First-principles data

crystal; symmetry; system; method; remark; result
CsSnBi intermetallic; C222₁; -; r²SCAN; -; "mass per unit volume 5.84 g/cm3; formation energy with respect to competing phases -11 meV/atom; cohesive energy of the solid 2.46 eV atom⁻¹"
barium zinc niobate (Ba₃ZnNb₂O₉); P3̄m1; -; HSE; -; "calculated minimum direct band gap 4.57 eV; calculated band-gap energy (incl. SOC) 4.33 eV"
calcium nickel boride CaNi₆B₄; P3̄m1; -; r²SCAN; -; "bare intraband plasma frequency ħω_p 3.26 eV; unscreened plasma energy (minimum over polarisation directions) 3.19 eV; lowest volume plasmon energy E_p 10.32 eV; −Re(ε)/Im(ε) at a wavelength of 633 nm 0.05; absorptance averaged over the solar spectrum in the opaque limit 46 %; luminous transmittance of a 10 nm thick film 35 %"
potassium strontium uranium oxide KSr₂UO₅; Immm; -; r²SCAN+U; -; "per-atom electron population of the occupied O(2p) states 4.9; O 2p-band center vs. VBM (occupied states) -2.79 eV"
W5Si3-type pentavanadium trisilicide; -; -; r²SCAN; -; bulk elastic modulus 208 GPa
niobium vanadium germanide NbVGe₄; C2/m; -; r²SCAN; -; absorptive part ε_2 of the interband dielectric function averaged from 800 to 2500 nm 27
calcium tungsten oxide CaW₂O₆; Cmcm; non-spin-polarized; r²SCANh; -; mass per unit volume 7.06 g/cm3
hexagonal La(0001) on top of SrZn₂P₂(0001); -; -; r²SCAN+rVV10 with HSE06 band edges; this method failed a lab check: a barrier's change between two metals on one substrate; "n-type SBH 0.414 eV; p-type SBH 1.03 eV"
Cu₂AuZn intermetallic; Pmm2; -; r²SCAN; -; absorptive part ε_2 of the interband dielectric function averaged from 800 to 2500 nm 27
ordered Cd₀.₅Zn₀.₅S₀.₇₅Se₀.₂₅; Amm2; -; PET-MAD-S 1.6 (machine-learned potential); -; "Hill-averaged shear modulus G_H 22.47 GPa; E_VRH 60.28 GPa; ν_H 0.342; isotropic aggregate V_P 4.425 km/s; polycrystalline shear wave velocity 2.170 km/s; Debye temperature Θ_D from the average sound velocity 254.8 K"
Ta(110)/rhombohedral LaAlO₃(101̄4) interface; -; -; r²SCAN+rVV10; -; "shortest interatomic distance across the interface 1.98 angstrom; interface dipole 1.89 eV"
K2InPuO6; Fm-3m; -; r²SCAN; -; VB1–VB2 splitting in the spin channel of the VBM 0.00 eV
Bi2MgTe4; R-3m; -; HSE; -; calculated minimum direct band gap 1.18 eV
GaAl4P2Sb3; Cm; (010) surface, 8.3 Å film; GGA-PBEsol; -; conduction band minimum below the vacuum level 4.3 eV
maricite sodium manganese(II) phosphate; Pnma; -; r²SCAN+U; -; "single-crystal elastic constant C44 24.7 GPa; single-crystal elastic constant C55 57.3 GPa; single-crystal elastic constant C66 42.9 GPa"
nickel arsenide Ni₅As; Cmmm; -; r²SCAN; doubtful; min. optical phonon freq. at Γ (imag. as negative) 140.0 cm-1
yttrium iridium selenide Y₄IrSe₃; Cmmm; -; r²SCAN; -; "rigidity modulus 40.9 GPa; tensile modulus 103 GPa; Poisson ratio 0.26; mass per unit volume 6.62 g/cm3; modulus of hydrostatic compression 71.3 GPa; universal anisotropy index A^U 0.55"
AgGaSeS; Cc; (010) surface, ending in S over Ga; r²SCAN; -; isotropic surface stress f (tensile positive) 0.6 N/m
CoMn3O8; R-3m; at 600 K; r²SCAN+U+rVV10; -; "median v_g of heat-carrying phonons along the direction of lowest κ 1.7 km/s; median τ_ph (heat carriers, lowest-κ direction) 17 ps"
scandium niobium ruthenium boride Sc₂NbRu₅B₂; P4/mbm; -; r²SCAN; -; "Sc 3d PDOS at E_F (states/eV/Sc atom) 0.37; Nb 4d PDOS at E_F (states/eV/Nb atom) 0.43; Ru 4d PDOS at E_F (states/eV/Ru atom) 0.73; B 2p PDOS at E_F (states/eV/B atom) 0.21"
Rh₂CoPb intermetallic; I4/mmm; -; HSE; -; calculated VBM–CBM gap 0.0 eV
manganese(II) telluride (MnTe); Cmc2₁; -; optB88-vdW+U+SOC; -; magnetic moment 0.0 μ_B/atom
Mn3Fe; P4/mmm; (212) surface; r²SCAN; -; surface energy 2.1 J/m²
Ba₃Sr₂Pd₂ intermetallic; C2/m; -; r²SCAN; -; "energy above the convex hull 40 meV/atom; cohesive energy of the solid 2.92 eV atom⁻¹; mass per unit volume 4.49 g/cm3"